Simulation summary

[r2SCAN+U] rhombohedral CaTiMo(PO₄)₃ [R3c, rhombohedral]: bulk modulus = 127 GPa
[MACE-MPA-0 (machine-learned potential)] orthorhombic ordered In₀.₅Ga₀.₅P₀.₂₅As₀.₂₅Sb₀.₅ [Amm2, orthorhombic]: bulk modulus = 50 GPa